Q: What does r²SCAN give for rhombohedral ZnPt6Ba2P in R-3m?
A: The interband ε2 (3 eV) is 13 and the interband ε2 (5 eV) is 5.6.

Task: estimate the r²SCAN result for cubic AlZnScY in F-43m.
Answer: interband ε2 (0.5 eV) 31, interband ε2 (0.75 eV) 6.4, interband ε2 (1 eV) 9.6, interband ε2 (1.25 eV) 23, interband ε2 (1.5 eV) 33 and interband ε2 (2 eV) 24

Q: What does r²SCAN give for rhombohedral PtPd8Ca3 in R-3m?
A: The interband ε2 (0.5 eV) is 62, the interband ε2 (0.75 eV) is 50, the interband ε2 (1 eV) is 59, the interband ε2 (1.25 eV) is 35, the interband ε2 (1.5 eV) is 25 and the interband ε2 (2 eV) is 18.

Task: estimate the r²SCAN result for MnRhGe in P63/mmc.
Answer: interband ε2 (0.5 eV) 22, interband ε2 (0.75 eV) 14, interband ε2 (1 eV) 9.7, interband ε2 (1.25 eV) 12, interband ε2 (1.5 eV) 16 and interband ε2 (2 eV) 15

Q: What does r2SCAN+rVV10 give for monoclinic Y6SbTe2Se3 in C2/m?
A: The interband ε2 (3 eV) is 4.7 and the interband ε2 (5 eV) is 7.6.

Q: What does r²SCAN give for Zr3NiIr2Al3 in P-62m?
A: The interband ε2 (3 eV) is 17 and the interband ε2 (5 eV) is 10.

Q: What does r²SCAN give for Sc2Al3Si2 in C2/m?
A: The interband ε2 (3 eV) is 21 and the interband ε2 (5 eV) is 10.

Task: estimate the r²SCAN result for orthorhombic Zn5CuRh6 in Immm.
Answer: interband ε2 (0.5 eV) 98, interband ε2 (0.75 eV) 37, interband ε2 (1 eV) 18, interband ε2 (1.25 eV) 12, interband ε2 (1.5 eV) 10 and interband ε2 (2 eV) 11

Q: What does r²SCAN give for La2FeZnC in P4/mmm?
A: The interband ε2 (0.5 eV) is 76, the interband ε2 (0.75 eV) is 49, the interband ε2 (1 eV) is 35, the interband ε2 (1.25 eV) is 21, the interband ε2 (1.5 eV) is 22 and the interband ε2 (2 eV) is 17.

Q: What does r²SCAN give for V2WPd in Cmmm?
A: The interband ε2 (3 eV) is 20 and the interband ε2 (5 eV) is 12.

Task: estimate the r2SCAN+rVV10 result for triclinic BiSnMg2 in P1.
Answer: interband ε2 (0.5 eV) 1.1, interband ε2 (0.75 eV) 4.3, interband ε2 (1 eV) 11, interband ε2 (1.25 eV) 28, interband ε2 (1.5 eV) 28 and interband ε2 (2 eV) 20

Q: What does r²SCAN give for rhombohedral Cr3VHf2 in R-3m?
A: The interband ε2 (3 eV) is 19 and the interband ε2 (5 eV) is 8.0.

Task: estimate the r²SCAN result for LaNiAgGa2 in P4/nmm.
Answer: interband ε2 (3 eV) 9.4 and interband ε2 (5 eV) 8.1

Task: estimate the r²SCAN result for orthorhombic Ag2PtSc3 in Cmmm.
Answer: interband ε2 (0.5 eV) 63, interband ε2 (0.75 eV) 24, interband ε2 (1 eV) 14, interband ε2 (1.25 eV) 9.9, interband ε2 (1.5 eV) 8.1 and interband ε2 (2 eV) 6.7

Q: What does r2SCAN+rVV10 give for monoclinic Pd2Ca3Sb4 in C2/m?
A: The interband ε2 (0.5 eV) is 26, the interband ε2 (0.75 eV) is 21, the interband ε2 (1 eV) is 20, the interband ε2 (1.25 eV) is 19, the interband ε2 (1.5 eV) is 16 and the interband ε2 (2 eV) is 15.

Task: estimate the r²SCAN result for MgInSn3 in Ama2.
Answer: interband ε2 (3 eV) 16 and interband ε2 (5 eV) 4.1